- Mn4Co5Ga (R-3m): r2SCAN density 8.30 g/cc, cohesive energy E_c 4.10 eV per atom, density of states at the Fermi energy 0.70 per eV per atom
- Si0.59Al0.31Ca0.1O1.75 glass: r2SCAN+rVV10 (remark: a learned potential made the glass) density 2.44 g/cc
- Cd3MnTe4 (R3m): HSE06 density 5.394 g/cc, mean NN distance 2.815 angstrom, lattice constant a 4.621 angstrom, lattice constant c 45.08 angstrom, ⟨d⟩ from the Mn site to its 4 NNs 2.787 angstrom
- CdCaK2P2 (P-4m2): r2SCAN density 2.908 g/cc, mean NN distance 2.981 angstrom, lattice constant a 4.665 angstrom, lattice constant c 7.678 angstrom, ⟨d⟩ from the P site to its 4 NNs 2.796 angstrom
- cuprite (Cu2O): r2SCAN density 6.21 g/cc, energy relative to competing phases 27 meV per atom, cohesive energy E_c 4.03 eV per atom [expt.: density = 6 g/cm³ (cubic, 298 K), cohesive energy = 1094.4 kJ/mol (standard enthalpy of atomisation at 298 K)]
- Ga0.78Zn0.22O1.39 glass: r2SCAN+rVV10 (remark: a learned potential made the glass) density 5.202 g/cc, elastic modulus (E) 105.869 GPa, average cation coordination number 4.447, avg. bond length 1.905 angstrom, E_form -1.919 eV per atom
- Fe0.66Zr0.19Si0.15 glass: r2SCAN (remark: a learned potential made the glass) density 6.961 g/cc, mean coordination 12.3, avg. bond length 2.701 angstrom, E_form -0.116 eV per atom
- hafnium aluminum oxynitride glass (Hf0.89Al0.11O1.803N0.095): r2SCAN+rVV10 (remark: a learned potential made the glass) density 9.01 g/cc